Q: What does DFT (r2SCAN) give for Sr3GeN3 (space group R-3)?
A: The mean atomic volume is 18.9 A^3/atom.

Q: What does DFT (r2SCAN) give for La2HfCo9 (space group R-3m)?
A: The formation energy from the elements is 0.04 eV/atom.

Task: estimate the hybrid DFT (HSE06) result for the (11-20) surface of BaPdAs (space group P-6m2) (6.5 Å thick).
Answer: work function Φ 2.91 eV

Q: What does r²SCAN+SOC give for Fe13Si3 (space group Pm-3m)?
A: The spin magnetisation is 1.99 T.

Q: What does DFT (r2SCAN) give for LaRh2In2 (space group P4/nmm)?
A: The Drude plasma energy ħΩ_p is 3.64 eV, the RMS Fermi velocity is 4.73 ×10⁵ m/s, the product of resistivity and mean free path is 18.4 ×10⁻¹⁶ Ω m², the ħω_p,min is 2.80 eV, the maximum plasma frequency is 3.99 eV and the ρλ product along the best axis is 15.2 ×10⁻¹⁶ Ω m².

Task: estimate the r²SCAN+D3(BJ) result for TaW3S4Se4 (space group Imm2) (-2.4% equibiaxial strain in (010)).
Answer: length of lattice vector a 3.195 Å, b-axis length 25.67 Å, lattice constant c 5.527 Å, crystallographic density Dx 8.622 g/cc, average nearest-neighbor distance ⟨dNN⟩ 2.441 Å and minimum first-shell coordination distance d_min of S 2.392 Å

Task: estimate the r²SCAN+rVV10 result for TlPaCl5 (space group C2/c).
Answer: magnitude of the Pa spin magnetic moment with spin-orbit coupling 0.84 μ_B

Task: estimate the HSEsol result for NaAuS3 (space group C2/c).
Answer: calculated minimum direct energy gap 2.714 eV and hole effective mass mh* harmonically averaged over directions 1.097 m_0

Q: What does DFT (r2SCAN) give for YZr3Al8 (space group P3m1)?
A: The average net Bader charge per Y atom is 1.37 e, the average net Bader charge per Zr atom is 0.97 e and the average net Bader charge per Al atom is -0.54 e.

Q: What does DFT (r2SCAN) give for GdCu2In (space group Fm-3m)?
A: The Fermi-level DOS projected onto Gd 5d orbitals (per eV per Gd atom) is 0.66, the Fermi-level DOS projected onto Gd 4f orbitals (per eV per Gd atom) is 0.021, the Fermi-level DOS projected onto Cu 3d orbitals (per eV per Cu atom) is 0.088, the Fermi-level DOS projected onto In 5s orbitals (per eV per In atom) is 0.013 and the Fermi-level DOS projected onto In 5p orbitals (per eV per In atom) is 0.36.

Task: estimate the TM result for Pb2Se3 (space group R-3c) (+0.5% biaxial strain in the (0001) plane).
Answer: DOS within ~0.2 eV of EF 0.841 states/eV per atom

Task: estimate the DFT (PBEsol) result for Ba2AuSb (space group Fm-3m).
Answer: mean atomic volume 33.6 A^3/atom

Q: What does r²SCAN+rVV10 give for R-3m RbSmO2(10-14) on R-3c Al2O3(11-23)?
A: The work of interfacial separation is 1.90 J m⁻², the shortest film–substrate distance is 1.74 Å and the interfacial dipole energy is -2.47 eV.

Task: estimate the r²SCAN+rVV10 with HSE06 band edges result for Fdd2 Ba3P4(110) on Fm-3m MgO(100).
Answer: valence band discontinuity ΔEv (positive if higher in Ba3P4) 3.01 eV and conduction band discontinuity ΔEc (positive if higher in Ba3P4) -2.62 eV

Q: What does DFT (PBEsol) give for RbKNaP (space group F-43m)?
A: The CBM effective mass is 0.13 m_0.

Task: estimate the DFT (r2SCAN) result for the Rh 3d photoelectron line of Sr3ZnRhO6 (space group R-3c) (reference: rhodium, in space group 225).
Answer: core-level binding energy shift due to initial-state effects 0.75 eV